According to r²SCAN, Ba₂WO₃F₄ [Cc] has an electrons per atom (filled shells, Ba 5p) of 6.0, a band centre from the valence band top (filled shells, Ba 5p) of -9.02 eV, an electrons per atom (filled shells, W 5d) of 3.0, a band centre from the valence band top (filled shells, W 5d) of -3.58 eV, an electrons per atom (filled shells, O 2p) of 4.8 and a band centre from the valence band top (filled shells, O 2p) of -1.75 eV. According to r²SCAN, Zr₃CBiN [P-3m1] has an electrons per atom (filled shells, Zr 4d) of 2.8, a band centre from the Fermi level (filled shells, Zr 4d) of -3.20 eV, an electrons per atom (filled shells, C 2p) of 3.3, a band centre from the Fermi level (filled shells, C 2p) of -3.39 eV, an electrons per atom (filled shells, Bi 6s) of 1.7 and a band centre from the Fermi level (filled shells, Bi 6s) of -11.86 eV. At the r²SCAN level, Sr₂Pd₄GeAs₃ [P-4m2] shows an electrons per atom (filled shells, As 4s) of 1.7, a band centre from the Fermi level (filled shells, As 4s) of -11.37 eV, an electrons per atom (filled shells, As 4p) of 3.9 and a band centre from the Fermi level (filled shells, As 4p) of -3.52 eV. According to r²SCAN, Y₂AgAu₂ [P4/mbm] has an electrons per atom (filled shells, Y 4d) of 2.1, a band centre from the Fermi level (filled shells, Y 4d) of -2.56 eV, an electrons per atom (filled shells, Ag 4d) of 9.8, a band centre from the Fermi level (filled shells, Ag 4d) of -4.61 eV, an electrons per atom (filled shells, Au 5d) of 9.6 and a band centre from the Fermi level (filled shells, Au 5d) of -5.26 eV. At the r²SCAN level, KAu(IO₃)₄ [P1] shows an electrons per atom (filled shells, K 3p) of 6.0, a band centre from the valence band top (filled shells, K 3p) of -10.49 eV, an electrons per atom (filled shells, Au 5d) of 8.8, a band centre from the valence band top (filled shells, Au 5d) of -3.39 eV, an electrons per atom (filled shells, I 5p) of 2.3 and a band centre from the valence band top (filled shells, I 5p) of -4.83 eV. At the r²SCAN level, antiperovskite Ce₃AlN shows an electrons per atom (filled shells, Ce 5d) of 2.0, a band centre from the Fermi level (filled shells, Ce 5d) of -1.89 eV, an electrons per atom (filled shells, Ce 4f) of 1.1, a band centre from the Fermi level (filled shells, Ce 4f) of -0.67 eV, an electrons per atom (filled shells, Al 3p) of 2.1 and a band centre from the Fermi level (filled shells, Al 3p) of -1.30 eV. At the r²SCAN level, ordered Cs₀.₈Rb₀.₂F [I4/m] shows an electrons per atom (filled shells, Cs 5p) of 5.9, a band centre from the valence band top (filled shells, Cs 5p) of -5.40 eV, an electrons per atom (filled shells, Rb 4p) of 6.0, a band centre from the valence band top (filled shells, Rb 4p) of -7.85 eV, an electrons per atom (filled shells, F 2p) of 5.9 and a band centre from the valence band top (filled shells, F 2p) of -0.51 eV. According to r²SCAN, Ta4C2SbAs [P-6m2] has an electrons per atom (filled shells, Ta 5d) of 4.0, a band centre from the Fermi level (filled shells, Ta 5d) of -4.03 eV, an electrons per atom (filled shells, C 2p) of 3.3, a band centre from the Fermi level (filled shells, C 2p) of -5.34 eV, an electrons per atom (filled shells, Sb 5s) of 1.5 and a band centre from the Fermi level (filled shells, Sb 5s) of -10.64 eV. According to r2SCAN+rVV10, Cs₂RbIrBr₆ [Fm-3m] has an electrons per atom (filled shells, Cs 5p) of 6.0, a band centre from the valence band top (filled shells, Cs 5p) of -7.63 eV, an electrons per atom (filled shells, Rb 4p) of 6.0, a band centre from the valence band top (filled shells, Rb 4p) of -10.40 eV, an electrons per atom (filled shells, Ir 5d) of 7.6 and a band centre from the valence band top (filled shells, Ir 5d) of -1.99 eV. At the r²SCAN level, Zr2Co12Si7 [P-6] shows an electrons per atom (filled shells, Zr 4d) of 3.1, a band centre from the Fermi level (filled shells, Zr 4d) of -2.68 eV, an electrons per atom (filled shells, Co 3d) of 8.0, a band centre from the Fermi level (filled shells, Co 3d) of -2.06 eV, an electrons per atom (filled shells, Si 3p) of 3.0 and a band centre from the Fermi level (filled shells, Si 3p) of -4.13 eV. According to r2SCAN+rVV10, Tl₄Y₃NpS₈ [R-3m] has an electrons per atom (filled shells, Tl 6s) of 1.9, a band centre from the valence band top (filled shells, Tl 6s) of -5.04 eV, an electrons per atom (filled shells, Tl 6p) of 0.9, an electrons per atom (filled shells, Y 4d) of 1.7, an electrons per atom (filled shells, Np 6d) of 2.0 and an electrons per atom (filled shells, Np 5f) of 4.2. At the r²SCAN level, Li₂BaIn₂Sn₂ [R-3m] shows an electrons per atom (filled shells, Sn 5s) of 1.5, a band centre from the Fermi level (filled shells, Sn 5s) of -7.68 eV, an electrons per atom (filled shells, Sn 5p) of 3.3 and a band centre from the Fermi level (filled shells, Sn 5p) of -2.69 eV. At the r2SCAN+rVV10 level, C₁₃H₈AgF₃N₄O₃S₂ [P-1] shows an electrons per atom (filled shells, Ag 4d) of 9.8, a band centre from the valence band top (filled shells, Ag 4d) of -1.99 eV, an electrons per atom (filled shells, C 2p) of 2.5, a band centre from the valence band top (filled shells, C 2p) of -5.56 eV, an electrons per atom (filled shells, O 2p) of 4.9 and a band centre from the valence band top (filled shells, O 2p) of -3.47 eV. At the r²SCAN level, Sr₄Pt₂Ag [Cm] shows an electrons per atom (filled shells, Pt 5d) of 9.6, a band centre from the Fermi level (filled shells, Pt 5d) of -2.71 eV, an electrons per atom (filled shells, Ag 4d) of 9.9 and a band centre from the Fermi level (filled shells, Ag 4d) of -5.06 eV. According to r²SCAN, Ba₂CuAu [Pmc2₁] has an electrons per atom (filled shells, Ba 5p) of 6.0, a band centre from the Fermi level (filled shells, Ba 5p) of -14.35 eV, an electrons per atom (filled shells, Cu 3d) of 9.9, a band centre from the Fermi level (filled shells, Cu 3d) of -2.71 eV, an electrons per atom (filled shells, Au 5d) of 9.8 and a band centre from the Fermi level (filled shells, Au 5d) of -4.78 eV. At the r²SCAN level, Pt₂Cu₅B [Pbam] shows an electrons per atom (filled shells, Pt 5d) of 9.0, a band centre from the Fermi level (filled shells, Pt 5d) of -4.38 eV, an electrons per atom (filled shells, Cu 3d) of 9.8, a band centre from the Fermi level (filled shells, Cu 3d) of -2.91 eV, an electrons per atom (filled shells, B 2p) of 2.6 and a band centre from the Fermi level (filled shells, B 2p) of -5.50 eV.